Simulation summary

compound & symmetry & system & functional & remark & result \\
\hline
tetragonal IrNiCu & I4mm & at a pressure of 5 GPa & PBEsol+DMFT & - & linear specific heat coefficient γ 11.196 mJ/(mol K²) \\
FeCoAl2 & Fm-3m & at 15 GPa & r2SCAN meta-GGA & - & wavenumber of the lowest-lying optical phonon at the Brillouin zone centre (negative if imaginary) 290.7 cm-1; mean linear thermal expansivity at 300 K 5.971 ppm/°C; Grüneisen constant γ at 300 K 1.433; constant-pressure heat capacity at 300 K 83.96 J/(mol K); entropy at 298.15 K 73.80 J/(mol K) \\
monoclinic Nd$_{2}$O$_{2}$(O$_{2}$) & C2/m & - & r2SCAN meta-GGA & - & C$_{v}$(50 K) 19.8 J/(mol K); C$_{v}$(100 K) 54.6 J/(mol K); C$_{v}$(200 K) 100.8 J/(mol K); C$_{v}$(298 K) 121.8 J/(mol K); C$_{v}$(600 K) 141.0 J/(mol K); C$_{v}$(1000 K) 146.4 J/(mol K) \\
RuScCs2O6 & #225 & - & PBEsol+DMFT & - & linear specific heat coefficient γ 18.73 mJ/(mol K²) \\
tetragonal HfMn$_{2}$Si$_{2}$ & I4/mmm & - & r2SCAN meta-GGA & - & energy above the ground-state hull 18 meV/atom; cohesive energy of the solid 4.99 eV/atom; DOS at the Fermi level 0.38 per eV per atom; bare linear specific-heat coefficient γ$_{b}$ 4.55 mJ/(mol K²); mass per unit volume 8.06 g cm⁻³; heat of formation with spin-orbit effects included -0.558 eV/atom \\
rhombohedral Zr$_{4}$RhIr$_{2}$ & R-3m & - & r2SCAN meta-GGA & - & energy above the ground-state hull 70 meV/atom; cohesive energy of the solid 6.86 eV/atom; DOS at the Fermi level 0.71 per eV per atom; bare linear specific-heat coefficient γ$_{b}$ 11.76 mJ/(mol K²); mass per unit volume 10.33 g cm⁻³; heat of formation with spin-orbit effects included -0.801 eV/atom \\
VHfSc2O & No. 123 & in the unit cell of Sc2HfNbO & PBEsol+DMFT & - & linear specific heat coefficient γ 46.535 mJ/(mol K²) \\
rhombohedral BaCoZnAl & R3m & - & PBEsol+DMFT & - & linear specific heat coefficient γ 9.516 mJ/(mol K²) \\
tetragonal PaCu$_{4}$Si$_{3}$ & P4/mmm & - & r2SCAN meta-GGA & - & energy above the ground-state hull 0.0 meV/atom; cohesive energy of the solid 4.81 eV/atom; DOS at the Fermi level 0.48 per eV per atom; bare linear specific-heat coefficient γ$_{b}$ 9.12 mJ/(mol K²); mass per unit volume 7.96 g cm⁻³; heat of formation with spin-orbit effects included -0.319 eV/atom \\
monoclinic EuPd$_{2}$(SO$_{4}$)$_{4}$ & C2/m & - & r2SCAN meta-GGA & - & energy above the ground-state hull 6 meV/atom; cohesive energy of the solid 4.38 eV/atom; DOS at the Fermi level 0.44 per eV per atom; bare linear specific-heat coefficient γ$_{b}$ 23.7 mJ/(mol K²); mass per unit volume 3.82 g cm⁻³ \\
ScHf3Si4 & Pm & - & r2SCAN meta-GGA & - & energy above the ground-state hull 13 meV/atom; cohesive energy of the solid 6.07 eV/atom; DOS at the Fermi level 0.41 per eV per atom; bare linear specific-heat coefficient γ$_{b}$ 7.68 mJ/(mol K²); mass per unit volume 8.40 g cm⁻³; heat of formation with spin-orbit effects included -0.848 eV/atom \\
AuSn$_{4}$ with 2 of 4 Au atoms replaced by Ni and 5 of 16 Sn atoms by Sb & - & - & r2SCAN meta-GGA & it fails the test of stability & relative formation volume -2.85 %; formation energy (E$_{form}$) -0.0539 eV/atom; reaction energy for formation from competing phases 0.073 eV/atom \\
monoclinic Hf$_{2}$Mo$_{2}$C$_{3}$ & C2/m & - & PBEsol+DMFT & - & linear specific heat coefficient γ 7.434 mJ/(mol K²) \\
TiMnPd14 & P4/mmm & - & r2SCAN meta-GGA & - & energy above the ground-state hull 20 meV/atom; cohesive energy of the solid 4.36 eV/atom; DOS at the Fermi level 0.88 per eV per atom; bare linear specific-heat coefficient γ$_{b}$ 33.1 mJ/(mol K²); mass per unit volume 11.11 g cm⁻³ \\
orthorhombic NbMo$_{2}$ & Fmmm & - & r2SCAN meta-GGA & - & energy above the ground-state hull 45 meV/atom; cohesive energy of the solid 5.97 eV/atom; DOS at the Fermi level 0.52 per eV per atom; bare linear specific-heat coefficient γ$_{b}$ 3.69 mJ/(mol K²); mass per unit volume 9.65 g cm⁻³ \\
BaFeGe2 & C2/m & - & r2SCAN meta-GGA & - & energy above the ground-state hull 190 meV/atom; cohesive energy of the solid 3.90 eV/atom; DOS at the Fermi level 0.44 per eV per atom; bare linear specific-heat coefficient γ$_{b}$ 4.12 mJ/(mol K²); mass per unit volume 6.05 g cm⁻³ \\
tetragonal HfGeTe & P4/nmm & - & r²SCAN+rVV10 & - & vibrational entropy at 50 K 10.8 J/(mol K); vibrational entropy at 100 K 38.4 J/(mol K); vibrational entropy at 200 K 81.6 J/(mol K); vibrational entropy at 298 K 109.5 J/(mol K); vibrational entropy at 600 K 160.8 J/(mol K); vibrational entropy at 1000 K 198.9 J/(mol K) \\
non-crystalline Sb$_{39}$Se$_{61}$ & - & - & r²SCAN+rVV10 & a learned potential made the glass & S$_{vib}$ at T = 300 K 5.41 k_B per atom; zero point energy E$_{ZP}$ 21.7 meV/atom \\
CsSb2S4 & P-1 & - & r²SCAN+rVV10 & - & vibrational entropy at 50 K 47.6 J/(mol K); vibrational entropy at 100 K 111.3 J/(mol K); vibrational entropy at 200 K 204.4 J/(mol K); vibrational entropy at 298 K 267.4 J/(mol K); vibrational entropy at 600 K 385.0 J/(mol K); vibrational entropy at 1000 K 473.2 J/(mol K) \\
HfCrCo4 & F-43m & - & r2SCAN meta-GGA & - & energy above the ground-state hull 43 meV/atom; cohesive energy of the solid 4.92 eV/atom; DOS at the Fermi level 1.23 per eV per atom; bare linear specific-heat coefficient γ$_{b}$ 17.40 mJ/(mol K²); mass per unit volume 9.96 g cm⁻³; heat of formation with spin-orbit effects included -0.129 eV/atom \\
tetragonal LaRh$_{2}$AsP & P4/nmm & - & r2SCAN meta-GGA & - & energy above the ground-state hull 116 meV/atom; cohesive energy of the solid 5.34 eV/atom; DOS at the Fermi level 0.55 per eV per atom; bare linear specific-heat coefficient γ$_{b}$ 6.50 mJ/(mol K²); mass per unit volume 8.43 g cm⁻³ \\
cubic CsKMoBr$_{6}$ & F-43m & - & PBEsol+DMFT & - & linear specific heat coefficient γ 127.53 mJ/(mol K²) \\
trigonal SrBiSbO$_{6}$ & P-31c & - & r2SCAN meta-GGA & - & C$_{v}$(50 K) 34.2 J/(mol K); C$_{v}$(100 K) 77.4 J/(mol K); C$_{v}$(200 K) 137.7 J/(mol K); C$_{v}$(298 K) 172.8 J/(mol K); C$_{v}$(600 K) 208.8 J/(mol K); C$_{v}$(1000 K) 218.7 J/(mol K) \\
orthorhombic Cd$_{2}$OSe & Pnma & - & r2SCAN meta-GGA & - & energy above the ground-state hull 115 meV/atom; cohesive energy of the solid 2.77 eV/atom; DOS at the Fermi level 0.006 per eV per atom; bare linear specific-heat coefficient γ$_{b}$ 0.056 mJ/(mol K²); mass per unit volume 6.53 g cm⁻³ \\